First-principles data

Compound, Symmetry, Case, Theory, Remark, Result
TaSe₂ (tantalum(IV) selenide), Pm, -, r2SCAN+rVV10 shifted to the HSE06 gap, -, theoretical absorption edge offset above Eg 0.10 eV; direct-transition absorption onset at α = 10 × 10⁴ cm⁻¹ 0.68 eV; direct absorption coefficient at 589 nm 11 per μm; ideal solar cell efficiency for a 0.5 μm thick absorber with direct absorption only 13.4 %
AgPdSr₂P₂, P6̄m2, -, r2SCAN, -, heat of formation -1.00 eV atom⁻¹
Pt₉RhLa₂, Cmmm, -, r2SCAN, -, per-atom electron population of the occupied La(5d) states 2.0; occupied La 5d band center relative to the Fermi level -3.31 eV; per-atom electron population of the occupied La(4f) states 0.2; occupied La 4f band center relative to the Fermi level -2.14 eV; per-atom electron population of the occupied Rh(4d) states 8.2; occupied Rh 4d band center relative to the Fermi level -2.39 eV
Al₄In₂N₃As₃, P3m1, strained +4.5% in shear between [0001] and [11̄00], rMS-RPBEl, -, density of states within about 0.4 eV of the Fermi energy 0.082 states/eV per atom
InAl2As3, Cc, electrons, HSE06+SOC, -, (S²σ/τ)_max at T = 300 K subject to abs(S) ≥ 100 μV/K 9.8 ×10¹⁰ W/(m K² s); (S²σ/τ)_max at T = 600 K subject to abs(S) ≥ 100 μV/K 33 ×10¹⁰ W/(m K² s)
AuCaBaSi₃, Fmmm, -, r2SCAN, -, bare Drude plasma energy 1.74 eV; lowest bare plasma energy over all polarisations 1.40 eV; lowest plasmon frequency 12.36 eV; solar-weighted absorptance of an optically thick sample 58 %; light transmittance τv of a 10 nm layer 26 %; width of the energy range where the principal components of Re ε differ in sign 0.00 eV
MoY₂O₆, C2/c, holes, r2SCAN+SOC, -, absolute Seebeck coefficient S(T = 900 K) at doping level N = 1e+18 cm⁻³ 708 μV/K; absolute Seebeck coefficient S(T = 900 K) at doping level N = 1e+19 cm⁻³ 510 μV/K; absolute Seebeck coefficient S(T = 900 K) at doping level N = 1e+20 cm⁻³ 310 μV/K; absolute Seebeck coefficient S(T = 900 K) at doping level N = 1e+21 cm⁻³ 104 μV/K
Hf₂N₂S, P6₃/mmc, -, r2SCAN, -, avg. on-site spring constant k of Hf 311 N/m; avg. on-site spring constant k of N 275 N/m; avg. on-site spring constant k of S 133 N/m
AlNi₃Ti₂, P4/mmm, -, r2SCAN, -, real part of the dielectric function at 633 nm 6.2; imaginary permittivity ε″ at 633 nm 9.4
amorphous Fe59B32Co9, -, -, r2SCAN, a learned potential made the glass, ρ 7.204 g/cm3; average coordination number 11.92; mean bond length 2.392 Å; formation energy per atom -0.033 eV atom⁻¹
Hg(NH₂)Cl (mercury amide chloride), Pmma, evaluated at temperature T = 300 K, r2SCAN+rVV10, -, κ_lat 2.0 W/m-K; isotopically pure κph 2.1 W/m-K; lattice thermal conductivity at a grain size of 100 nm 1.8 W/m-K; lattice component of thermal diffusivity 1.2 mm²/s; isochoric volumetric heat capacity 1.63 MJ/(m³ K)
Ba5RhAu, C2/c, -, r2SCAN, -, plasma frequency 1.25 eV; rms electron group velocity at EF 2.40 ×10⁵ m/s; ρλ 80.7 ×10⁻¹⁶ Ω m²; smallest intraband plasma frequency 1.18 eV; maximum plasma frequency 1.30 eV; best-axis ρλ 75.7 ×10⁻¹⁶ Ω m²
RhNiLa, Imma, -, r2SCAN, -, N(EF) 0.65 per eV per atom
YNiSb, F-43m, "(110) surface, ending in YNiSb over YNiSb", r2SCAN, -, E_surf 1.36 J m⁻²
amorphous 58ZrO₂·37PbO·5BaO, -, -, r2SCAN+rVV10, a learned potential made the glass, average Born dynamical charge of barium 2.93 e; average Born dynamical charge of oxygen -2.60 e; average Born dynamical charge of lead 2.92 e; average Born dynamical charge of zirconium 4.95 e
ZnCrTiS4, Imma, at 600 K, r2SCAN, -, κ_lat 5.3 W/m-K; isotopically pure κph 5.3 W/m-K; lattice thermal conductivity at a grain size of 100 nm 3.1 W/m-K; lattice component of thermal diffusivity 2.4 mm²/s; isochoric volumetric heat capacity 2.19 MJ/(m³ K); anharmonic phonon line width in % of frequency (heat-capacity-weighted average) 2.7
TiW₂SiC₄, P3m1, +1% biaxial strain parallel to (0001), PET-MAD-S 1.6 (machine-learned potential), without LO-TO splitting, ω_max(Γ) 765 cm⁻¹
Rb2Hg7, P-3m1, -, r2SCAN, -, partial DOS of Hg 5d states at EF per eV and Hg atom 0.003
Cs3PtH5, P4/mbm, -, r2SCAN, -, heat of formation -0.43 eV atom⁻¹
Rb3CuGe4, Pmmn, -, r2SCAN, -, mean Bader charge on rubidium atoms 0.76 e; mean Bader charge on copper atoms -0.17 e; mean Bader charge on germanium atoms -0.53 e
AlPd₂Sc₄, R3̄m, -, rev-vdW-DF2, doubtful: it includes the strain energy of another functional's geometry, heat of formation -0.59 eV atom⁻¹
ZnPtCa, Cmcm, -, r2SCAN, -, plasma frequency 4.76 eV; rms electron group velocity at EF 6.82 ×10⁵ m/s; ρλ 16.6 ×10⁻¹⁶ Ω m²; smallest intraband plasma frequency 3.14 eV; maximum plasma frequency 6.22 eV; best-axis ρλ 11.3 ×10⁻¹⁶ Ω m²
CuPtF6, P-1, -, r2SCAN shifted to the HSE06 gap, -, "n(589 nm) at 6° from the a axis 1.82; n (λ = 589 nm, E at 25° to b) 1.83; index of refraction at 589 nm almost perpendicular to the ab-plane 1.88"
InNaRbCl₃, P2₁/m, -, HSE06, -, theoretical minimum direct band gap 4.10 eV; theoretical electronic band gap Eg with SOC included 4.04 eV